Simulation summary

orthorhombic zinc orthoborate (Zn₃(BO₃)₂) (space group Pnnm, no. 58); HSE06 hybrid DFT; unit-cell volume 209.9 Å³; number of formula units Z 2
tetragonal HfWO₅ (space group I4mm, no. 107); vdW-DF-cx; unit-cell volume (Z = 2) 268.7 Å³
trigonal TiMoS₂Te₂ (space group P3m1, no. 156); rev-vdW-DF2; unit-cell volume 132.0 Å³; number of formula units Z 1; volume per atom 22.00 Å³
GeSSe (space group Pc); DFT-LDA; unit-cell volume (Z = 4) 284.1 Å³
cubic niobium metal (Nb) (space group Fd3̄m, no. 227); PET-MAD-S 1.6 (machine-learned potential); unit-cell volume 447.2 Å³; number of atoms in the cell 24
cubic perovskite magnesium zirconate; PET-OMat-S (machine-learned potential); unit-cell volume (Z = 1) 69.22 Å³
monoclinic CsCuTe (space group P2₁/m, no. 11); HSE06 hybrid DFT; unit-cell volume 263.2 Å³; number of formula units Z 2
anatase HfO2 (space group I41/amd); CHGNet 0.3.0 (machine-learned potential); unit-cell volume 170.5 Å³; number of formula units Z 4